Simulation summary

* Sr2SnN2 in Cmce: DFT (r2SCAN) average phonon wavenumber 228 1/cm, Debye temperature θ_D from the average phonon frequency 438 K, maximum phonon gap 91 1/cm, zero-point energy (ZPE) 42.5 meV/atom, mass-specific isochoric heat capacity at 298 K 0.341 kJ/(kg K)